We ran PBE+D3(BJ) on ScSbSe3 in Pnma, orthorhombic and found that its unit cell volume (20 atoms) is 464.4 Å³.

When AuCuRb2C4 in P4/mmm, tetragonal is calculated with DFT-LDA, the cell volume (8 atoms) is 184.8 Å³.

When AgCa2 in P-62m, hexagonal is calculated with r²SCAN, the cell volume V (Z = 3) is 276.2 Å³.

We ran GGA-PBEsol on Mg2Hg5Te7 in R-3m, rhombohedral and found that its cell volume V (hexagonal axes) is 1129 Å³ and its number of formula units Z is 3.

We ran PET-MAD-S 1.6 (machine-learned potential) on PbMgCs2AsP in Pmm2, orthorhombic and found that its volume of the unit cell is 201.4 Å³, its number of atoms in the cell is 6 and its volume per atom is 33.57 Å³.

When LiZrGe in I4/mmm, tetragonal is calculated with r²SCAN, the unit cell volume (12 atoms) is 213.8 Å³.

We ran MACE-MPA-0+D3(BJ) (machine-learned potential) on AuKO5 in Ibam, orthorhombic (remark: doubtful: it relaxed to a cell whose proportions differ from the given one's by over 8%) and found that its cell volume is 920.3 Å³ and its number of atoms in the cell is 56.

When Ni2Zr3Sc3 in Pmc21, orthorhombic is calculated with r²SCAN, the cell volume V (Z = 2) is 326.9 Å³ and the volume per atom is 20.43 Å³.

We ran GGA-PBEsol on Ga3InP3Sb in R3m, rhombohedral and found that its volume of the unit cell (hexagonal axes, 24 atoms) is 562.6 Å³ and its volume per atom is 23.44 Å³.

We ran r2SCAN+D3(BJ) on C10H5ClF2N2OS in P-1, triclinic and found that its unit cell volume (44 atoms) is 503.2 Å³.

We ran rev-vdW-DF2 on In4TeSe2S in Pm, monoclinic and found that its unit cell volume is 247.3 Å³ and its number of formula units Z is 1.

We ran GGA-PBEsol on scheelite scandium vanadate and found that its unit cell volume (24 atoms) is 247.0 Å³ and its volume per atom is 10.29 Å³.

We ran r2SCAN+rVV10 on Ir2SnSe5 in P2/m, monoclinic and found that its volume of the unit cell (16 atoms) is 356.8 Å³.

When SrNiCuZn in R3m is calculated with r²SCAN, the volume of the unit cell (hexagonal axes, 12 atoms) is 238.4 Å³.

When GaAg2BO4 in Pmn21, orthorhombic is calculated with r²SCAN, the unit cell volume is 179.8 Å³, the number of formula units Z is 2 and the volume per atom is 11.24 Å³.

We ran B3LYP on trititanic acid in C2/m, monoclinic and found that its unit cell volume is 580.8 Å³ and its number of atoms in the cell is 48.

When Pb2V2O11Se2 in P-1, triclinic is calculated with r²SCAN, the unit cell volume (Z = 2) is 480.1 Å³.

When Pd2TbGe2 in I4/mmm, tetragonal is calculated with GGA-PBEsol, the cell volume V (Z = 2) is 178.9 Å³.

We ran MS1 on iridium monosilicide in P4/nmm, tetragonal and found that its unit cell volume (Z = 2) is 54.60 Å³.

When Co2Fe in P-3m1, trigonal is calculated with PET-OMat-S (machine-learned potential), the unit cell volume is 33.47 Å³, the number of formula units Z is 1 and the volume per atom is 11.16 Å³.

We ran r²SCAN on Al2Sr3P4 in C2/c, monoclinic and found that its volume of the conventional unit cell (Z = 4) is 897.8 Å³.

When Al2PtZr6 in P-62m, hexagonal is calculated with HSE, the volume of the unit cell (9 atoms) is 188.0 Å³.

We ran r²SCAN on La2Ba3Sb4 in I4/mmm, tetragonal and found that its cell volume V (Z = 2) is 799.9 Å³.

We ran PBE+D4 on CdZn2SSe2 in I-4m2 and found that its volume of the unit cell is 282.6 Å³ and its number of atoms in the cell is 12.